First-principles data

Task: estimate the r²SCAN+rVV10 and r²SCAN result for CsSmS2 [R-3m].
Answer: position of the strongest infrared absorption band 168 cm⁻¹, absolute infrared intensity of the most intense band 1190 km/mol, summed IR intensity ΣI_IR 1523 km/mol and highest polar longitudinal optical phonon frequency 287 cm⁻¹

Task: estimate the r2SCAN result for CaZr(BO3)2 [R-3].
Answer: position of the strongest infrared absorption band 1215 cm⁻¹, absolute infrared intensity of the most intense band 6409 km/mol, summed IR intensity ΣI_IR 10778 km/mol and highest polar longitudinal optical phonon frequency 1392 cm⁻¹

Q: What does r²SCAN+rVV10 and r²SCAN give for rhombohedral SrS₂O₆ [#146]?
A: The position of the strongest infrared absorption band is 1229 cm⁻¹, the absolute infrared intensity of the most intense band is 2439 km/mol, the summed IR intensity ΣI_IR is 3780 km/mol and the highest polar longitudinal optical phonon frequency is 1300 cm⁻¹.

Q: What does r²SCAN+U and PBEsol+U give for Ca2CoHfO6 [P21/c]?
A: The position of the strongest infrared absorption band is 549 cm⁻¹, the absolute infrared intensity of the most intense band is 2051 km/mol, the summed IR intensity ΣI_IR is 12503 km/mol and the highest polar longitudinal optical phonon frequency is 702 cm⁻¹.

Task: estimate the r²SCAN+rVV10 and r²SCAN result for cubic Ca₄As₂Te [#227].
Answer: position of the strongest infrared absorption band 199 cm⁻¹, absolute infrared intensity of the most intense band 1660 km/mol, summed IR intensity ΣI_IR 1778 km/mol and highest polar longitudinal optical phonon frequency 252 cm⁻¹

Task: estimate the r2SCAN result for hexagonal AlYCO [#186].
Answer: position of the strongest infrared absorption band 520 cm⁻¹, absolute infrared intensity of the most intense band 2221 km/mol, summed IR intensity ΣI_IR 5544 km/mol and highest polar longitudinal optical phonon frequency 796 cm⁻¹

Task: estimate the r²SCAN+rVV10 and r²SCAN result for monoclinic Sc₂GeTe₄ [#12].
Answer: position of the strongest infrared absorption band 176 cm⁻¹, absolute infrared intensity of the most intense band 1163 km/mol, summed IR intensity ΣI_IR 4359 km/mol and highest polar longitudinal optical phonon frequency 259 cm⁻¹

Task: estimate the r2SCAN result for orthorhombic BaSeO₃ [#62].
Answer: position of the strongest infrared absorption band 708 cm⁻¹, absolute infrared intensity of the most intense band 633 km/mol, summed IR intensity ΣI_IR 2181 km/mol and highest polar longitudinal optical phonon frequency 812 cm⁻¹

Task: estimate the r²SCAN+rVV10 and r²SCAN result for triclinic In₂ZnTeS₃ [#1].
Answer: position of the strongest infrared absorption band 278 cm⁻¹, absolute infrared intensity of the most intense band 590 km/mol, summed IR intensity ΣI_IR 2030 km/mol and highest polar longitudinal optical phonon frequency 340 cm⁻¹

Task: estimate the r2SCAN result for Ba2LaInO5 [Cmc21].
Answer: position of the strongest infrared absorption band 201 cm⁻¹, absolute infrared intensity of the most intense band 810 km/mol, summed IR intensity ΣI_IR 6713 km/mol and highest polar longitudinal optical phonon frequency 558 cm⁻¹

Q: What does r²SCAN+rVV10 and r²SCAN give for hexagonal MoW₃Se₄S₄ [#187]?
A: The position of the strongest infrared absorption band is 293 cm⁻¹, the absolute infrared intensity of the most intense band is 94.7 km/mol, the summed IR intensity ΣI_IR is 152 km/mol and the highest polar longitudinal optical phonon frequency is 429 cm⁻¹.

Task: estimate the r²SCAN+rVV10 and r²SCAN result for monoclinic Ge₄SiS₆ [#9].
Answer: position of the strongest infrared absorption band 482 cm⁻¹, absolute infrared intensity of the most intense band 517 km/mol, summed IR intensity ΣI_IR 4736 km/mol and highest polar longitudinal optical phonon frequency 557 cm⁻¹